With M06-SX, we obtain for Mg2Cd4Se4TeS (space group Cm, No. 8) (on the lattice of Mg2Zn4Se4TeS) (remark: doubtful: a control may not isolate what it is meant to, or may not be quite as described) a calculated energy gap of 2.3 eV.

Calculations on silver tantalate (space group Pm-3m, No. 221) with DFT-PBEsol (remark: doubtful: two programs disagree under PBEsol) yield a lowest optical phonon frequency at Γ (imaginary shown as negative) of -33.20 cm⁻¹.

Calculations on BaPdZn2 (space group Cmcm) with DFT-r2SCAN yield a Ba 5p PDOS per atom integrated over occupied states of 6.0, a centroid of the occupied Ba 5p PDOS (EF = 0) of -14.01 eV, a Pd 4d PDOS per atom integrated over occupied states of 9.6, a centroid of the occupied Pd 4d PDOS (EF = 0) of -3.21 eV, a Zn 3d PDOS per atom integrated over occupied states of 10 and a centroid of the occupied Zn 3d PDOS (EF = 0) of -7.34 eV.

Calculations on non-crystalline Si0.81Al0.19O0.799N0.737 with r2SCAN+rVV10 (remark: a learned potential made the glass) yield a mean Born charge of Al of 2.77 e, a mean Born charge of N of -2.23 e, a mean Born charge of O of -1.89 e and a mean Born charge of Si of 3.24 e.

Calculations on In4GeS3 (space group I4/mmm) with DFT-r2SCAN yield a ΔHf of -0.4 eV atom⁻¹.

Calculations on PdPtAg (space group P3m1) with DFT-r2SCAN yield an elastic stiffness constant C11 of 298 GPa, an elastic stiffness constant C12 of 144 GPa, an elastic stiffness constant C13 of 122 GPa, an elastic stiffness constant C33 of 269 GPa, an elastic stiffness constant C44 of 38.1 GPa and an elastic stiffness constant C14 of -19.2 GPa.

With DFT-r2SCAN, we obtain for the Zr-Ir-Zn compound Zr6IrZn (space group R-3, No. 148) an electronic density of states at the Fermi level N(EF) of 1.06 per eV per atom.

With PBEsol + spin-orbit coupling, we obtain for tin monophosphide (space group I4mm, No. 107) a superconducting gap parameter Δ of 0.017 meV, a London magnetic penetration depth of 31 nm, a superconducting coherence length of 12000 nm, a phonon-enhanced Sommerfeld coefficient of 1.6 mJ/(K² mol of formula units), an electronic density of states N(EF) for both spin directions of 0.26 per eV per atom and a Drude plasma frequency of 7.5 eV.

Calculations on rubidium tetraphenylborate (space group I-42m, No. 121) with r2SCAN+rVV10 yield a formation energy relative to the convex hull of 133 meV per atom, an atomisation energy per atom of 5.23 eV atom⁻¹ and a crystal density of 1.39 g/cc.

Calculations on YPd4P2 (space group P42/mnm) with DFT-r2SCAN yield a magnetization M of 0.0 μB/atom.

With GW (G₀W₀@r2SCAN), we obtain for CdSnAsP (space group I2_12_12_1, No. 24) a calculated energy gap of 0.7 eV.

With DFT-PBEsol, we obtain for Al2Ge2O7 (space group C2/m, No. 12) (at 9 GPa) (remark: doubtful) a directional harmonic mean hole mass ⟨1/mh*⟩⁻¹ of 1.766 mₑ.

With DFT-r2SCAN, we obtain for titanium nickel arsenide (Ti2NiAs2) (space group P6_3/mmc, No. 194) a bare Drude plasma energy of 1.94 eV, a lowest plasmon frequency of 19.25 eV, a solar absorptance αs (opaque) of 46 %, a luminous transmittance T_lum for a 10 nm thin film of 24 %, a spectral width of the hyperbolic regime of 0.00 eV and a mean imaginary dielectric constant ε₂ due to interband transitions at wavelengths of 800 to 2500 nm of 39.

With DFT-r2SCAN, we obtain for NiRu4Ir (space group Amm2) a ΔHf of 0.0 eV atom⁻¹.

Calculations on rubidium europium bromide (Rb2EuBr5) (space group Pnma, No. 62) with r2SCAN+rVV10 yield an absolute difference between majority- and minority-spin VBM energies of 0.12 eV and a spin splitting between the conduction band edges of 4.43 eV.

With DFT-r2SCAN, we obtain for the (0001) surface of hP12-WB2 (space group P63/mmc) (ending in W over B and, on the other side, ending in 2 B over W) an averaged surface energy E_surf of 2.95 J m⁻² and an azimuthally averaged mean surface stress (tensile > 0) of 8.5 N/m.

With r2SCAN+rVV10, we obtain for barium rhodium phosphide (Ba2RhP) (space group R3m, No. 160) an area-normalized exfoliation energy of 36.6 meV/Å², an exfoliation energy E_exf of 144 meV per atom, a N(EF) of the monolayer of 0.38 per eV per atom, a work function W of the 2D sheet of 2.90 eV and a net magnetisation M of the isolated layer of 0.53 μB per formula unit.

With DFT-r2SCAN, we obtain for the Sc-Pd-Cu-Al compound Sc4PdCu2Al (space group R-3m, No. 166) a spectral width of the hyperbolic regime of 0.00 eV and a mean imaginary dielectric constant ε₂ due to interband transitions at wavelengths of 800 to 2500 nm of 30.

Calculations on La2NiS (space group Cmcm) with DFT-r2SCAN yield a 450 nm reflectance of 41 %, a 550 nm reflectance of 48 %, a 633 nm reflectance of 54 % and a 650 nm reflectance of 55 %.

Calculations on Se_i in Cd2OSe (space group I-42d, No. 122) with r2SCAN with HSE06 band edges (remark: further charges may be stable) yield a trap level Et − Ev (2+/4+) of 0.02 eV, a trap depth Ec − Et (2+/4+) of 0.81 eV, a trap level Et − Ev (0/2+) of 0.66 eV and a trap depth Ec − Et (0/2+) of 0.17 eV.

Calculations on potassium scandium fluoride (KSc2F7) (space group Cmmm, No. 65) with DFT-r2SCAN yield a ΔHf of -4.1 eV atom⁻¹.

With r2SCAN+rVV10, we obtain for rubidium thallium technetium chloride (RbTlTcCl6) (space group P-31c, No. 163) a ΔHf of -1.4 eV atom⁻¹.

Calculations on NiSn4 (space group I4/mmm) (+2.4% biaxial strain in the (001) plane) with MACE-MPA-0 (machine-learned potential) yield an energy relative to the unstrained structure of 11.56 meV per atom and a ⟨σ∥⟩ (tension positive) of 3.034 GPa.

With DFT-HSE06, we obtain for the Ca-Zn-Al compound Ca2Zn2Al (space group Immm, No. 71) an average volume per atom of 24 Å3/atom.

Calculations on lead(II) sulfide (space group I4/mmm, No. 139) with DFT (LDA) yield a Voigt–Reuss–Hill shear modulus of 35.34 GPa, an aggregate Young's modulus Y (VRH) of 90.06 GPa and a ν_VRH of 0.274. In experiments on PbS (Fm-3m), the shear modulus is 34.3 GPa (isotropic-solid value), the Young's modulus is 70.2 GPa (300 K, ultrasonic pulse-echo) and the Poisson's ratio is 0.27 (polycrystal, PECS sintered).

Calculations on BaAu2GaSn (space group P4/nmm) with DFT-r2SCAN yield an ε2 at 0.5 eV excluding the intraband (Drude) term of 51, an ε2 at 0.75 eV excluding the intraband (Drude) term of 39, an ε2 at 1 eV excluding the intraband (Drude) term of 35, an ε2 at 1.25 eV excluding the intraband (Drude) term of 36, an ε2 at 1.5 eV excluding the intraband (Drude) term of 22 and an ε2 at 2 eV excluding the intraband (Drude) term of 18.

With DFT-r2SCAN, we obtain for indium aluminum nitride (InAl3N4) (space group Amm2, No. 38) (+3% biaxial strain in the (001) plane) a calculated energy gap of 2.4 eV.

Calculations on C13H13N5O6 (space group P-1, No. 2) with r2SCAN+rVV10 yield an energy separation between the two highest valence bands of 0.15 eV.

Calculations on manganese vanadium selenide (Mn2VSe4) (space group C2/m, No. 12) (at 300 K) with DFT-r2SCAN yield a cubic anharmonic force as a percentage of the harmonic force at classical thermal displacements of 21, a four-phonon share of heat-carrying phonon scattering in per cent of 8 and a percentage contribution of tunneling to thermal conductivity of 8.

Calculations on molybdenum manganese arsenide (MoMn3As3) (space group C2/m, No. 12) with r2SCAN+rVV10 yield a ΔHf of -0.4 eV atom⁻¹.

Calculations on C13H13ClCuN2O2 (space group P-1) with r2SCAN+rVV10 yield a Cl quadrupolar coupling constant CQ (absolute value) of 24.8 MHz and a highest nuclear quadrupole resonance frequency of chlorine of 12.5 MHz.

Calculations on the Ba-Zn-Cd compound Ba4ZnCd (space group Cmmm, No. 65) (-4.5% biaxial strain in the (001) plane) with rev-vdW-DF2 yield an average volume per atom of 42 Å3/atom.